Q: What does r²SCAN with HSE06 band edges give for Mg on Y's site in YBS3O12 (space group C2/c) (remark: further charges may be stable)?
A: The zero phonon line (electron capture at charge 0) is 5.49 eV, the relaxation energy (electron capture at charge 0) is 1.52 eV, the mean phonon energy (electron capture at charge 0) is 94 meV, the classical barrier to nonradiative capture (electron capture at charge 0) is 2.59 eV, the emission peak if radiative (electron capture at charge 0) is 3.97 eV and the emission width at 300 K (electron capture at charge 0) is 0.91 eV.